Calculated properties

Calculations on 1T-TaSe₂ (space group P-3m1, #164) (+0.8% strain applied along the [11-20] axis) with BEEF-vdW (remark: without LO-TO splitting) yield a highest zone-center phonon of 256 cm-1.

With PET-OMat-S (machine-learned potential), we obtain for TaMnPd6 (space group P4/mmm) a shear modulus (Hill average) of 80.27 GPa, a Young's modulus (Hill average) of 207.6 GPa, an elastic constant C11 of 250.3 GPa, an elastic constant C12 of 128.3 GPa, an elastic constant C13 of 130.0 GPa and an elastic constant C33 of 227.8 GPa.

With r²SCAN, we obtain for Sr3Ga2O6 (space group I4/mmm) (at 300 K) a lattice thermal conductivity of 5.7 W/(m K), an isotopically pure lattice thermal conductivity of 5.7 W/(m K), a lattice thermal conductivity in 100 nm grains of 4.4 W/(m K), a lattice thermal diffusivity of 2.2 mm²/s, an isochoric heat capacity of 2.53 MJ/(m³ K) and a heat capacity weighted anharmonic linewidth percent of frequency of 3.0.

With r²SCAN, we obtain for YNiP (space group P63/mmc) a resistivity times mean free path along worst axis of 19.3 ×10⁻¹⁶ Ω m².

Calculations on TiCrMn₂ (space group P4/mmm, #123) with r²SCAN yield a field gradient Vzz (Ti) of 1.51 ×10²¹ V/m², a field gradient's asymmetry (Ti) of 0.00, a quadrupole coupling size (Ti) of 9.00 MHz, a highest NQR line (Ti) of 1.93 MHz, a field gradient Vzz (Cr) of -1.65 ×10²¹ V/m² and a field gradient's asymmetry (Cr) of 0.00.

Calculations on Cs₂B₁₂I₁₂ (space group R-3, #148) with r2SCAN+rVV10 shifted to the HSE06 gap yield a refractive index at long wavelengths of 1.97, an electronic permittivity of 3.87, a refractive index at 589 nm of 2.02, a birefringence at long wavelengths of 0.007, a birefringence at 589 nm of 0.010 and a Abbe number of 24.

With HSE, we obtain for the (001) surface of SnSbBS4 (space group P21) (ending in SbS over BS, from the bulk band edges) a surface electron affinity of 3.46 eV.

Calculations on TiSnO₄ (space group I4₁md, #109) with r²SCAN yield a distance to the next valence band of 0.54 eV.